compound	space group	theory	result
RbGaThBr6	P-31c, trigonal	r2SCAN+rVV10	nearest neighbours (Th–Br) 2.84 Å; nearest neighbours (Ga–Br) 3.07 Å; nearest neighbours (Rb–Br) 3.38 Å
NaV2O6H	C2/c, monoclinic	r²SCAN	nearest neighbours (O–H) 1.20 Å; nearest neighbours (V–O) 1.61 Å; nearest neighbours (Na–O) 2.26 Å
Sc6Ga2CN	Fm-3m, cubic	r²SCAN	nearest neighbours (Sc–N) 2.20 Å; nearest neighbours (Sc–C) 2.21 Å; nearest neighbours (Sc–Ga) 3.12 Å
Cs2LiTaSe4	Fddd, orthorhombic	r2SCAN+rVV10	nearest neighbours (Ta–Se) 2.40 Å; nearest neighbours (Li–Se) 2.56 Å; nearest neighbours (Cs–Se) 3.70 Å
Na2LiRuF6	P21/c, monoclinic	r²SCAN	nearest neighbours (Li–F) 1.98 Å; nearest neighbours (Ru–F) 1.98 Å; nearest neighbours (Na–F) 2.28 Å
PaPt6In	P4/mmm, tetragonal	r²SCAN	nearest neighbours (Pa–Pt) 2.88 Å; nearest neighbours (Pt–Pt) 2.88 Å; nearest neighbours (Pt–In) 2.89 Å
Sr2VF6	P21/c, monoclinic	r2SCAN+U	nearest neighbours (V–F) 2.04 Å; nearest neighbours (Sr–F) 2.44 Å
Rb2Rh3S4	Fmmm, orthorhombic	r²SCAN	nearest neighbours (Rh–S) 2.33 Å; nearest neighbours (Rb–S) 3.49 Å
Ta12O29	C2/m, monoclinic	r²SCAN	nearest neighbours (Ta–O) 1.77 Å
K3TaCl2F6	P-3m1	r²SCAN	nearest neighbours (Ta–F) 1.91 Å; nearest neighbours (K–F) 2.94 Å; nearest neighbours (K–Cl) 3.10 Å
PbTc(PO4)2	C2/m	r²SCAN	nearest neighbours (P–O) 1.51 Å; nearest neighbours (Tc–O) 1.96 Å; nearest neighbours (Pb–O) 2.61 Å
C14H19ClO	P21/m, monoclinic	r2SCAN+rVV10	nearest neighbours (C–H) 1.08 Å; nearest neighbours (C–O) 1.22 Å; nearest neighbours (C–C) 1.38 Å; nearest neighbours (C–Cl) 1.81 Å
C9H13NO5	P-1	r2SCAN+rVV10	nearest neighbours (C–H) 1.09 Å; nearest neighbours (C–O) 1.22 Å; nearest neighbours (C–N) 1.31 Å; nearest neighbours (O–N) 1.39 Å; nearest neighbours (C–C) 1.40 Å
Ca2Ir4GaGe3	P-4m2, tetragonal	r²SCAN	nearest neighbours (Ir–Ge) 2.46 Å; nearest neighbours (Ir–Ga) 2.50 Å; nearest neighbours (Ca–Ge) 3.20 Å
orthorhombic ruthenium sesquisilicide	-	r²SCAN	nearest neighbours (Ru–Si) 2.32 Å
MgTiAuIn	P4mm	r²SCAN	nearest neighbours (Ti–Au) 2.79 Å; nearest neighbours (Mg–Au) 2.81 Å; nearest neighbours (Ti–In) 3.03 Å
Y2RuPd3Si4	P-4m2, tetragonal	r²SCAN	nearest neighbours (Si–Si) 2.37 Å; nearest neighbours (Pd–Si) 2.42 Å; nearest neighbours (Ru–Si) 2.42 Å; nearest neighbours (Y–Si) 3.12 Å
thallium triiodide	Pnma, orthorhombic	r2SCAN+rVV10	nearest neighbours (I–I) 2.86 Å; nearest neighbours (Tl–I) 3.56 Å
BaAg2HfSe4	I222, orthorhombic	r2SCAN+rVV10	nearest neighbours (Hf–Se) 2.52 Å; nearest neighbours (Ag–Se) 2.56 Å; nearest neighbours (Ba–Se) 3.40 Å
NaAg2SbCl8	P-1, triclinic	r2SCAN+rVV10	nearest neighbours (Sb–Cl) 2.41 Å; nearest neighbours (Ag–Cl) 2.51 Å; nearest neighbours (Na–Cl) 2.62 Å
Ta6VW	Cmmm, orthorhombic	r²SCAN	nearest neighbours (Ta–Ta) 2.81 Å; nearest neighbours (Ta–W) 2.81 Å; nearest neighbours (Ta–V) 2.83 Å
FeAlO2Cl2	Pmm2, orthorhombic	r2SCAN+U+rVV10	nearest neighbours (Al–O) 1.89 Å; nearest neighbours (Fe–O) 1.94 Å; nearest neighbours (Al–Cl) 2.31 Å; nearest neighbours (Fe–Cl) 2.36 Å
Fr3KCl4	Cmmm, orthorhombic	r2SCAN+rVV10	nearest neighbours (K–Cl) 3.25 Å; nearest neighbours (Fr–Cl) 3.45 Å
Li6PS5At	Cc	r²SCAN	nearest neighbours (P–S) 2.05 Å; nearest neighbours (Li–S) 2.34 Å; nearest neighbours (Li–At) 3.04 Å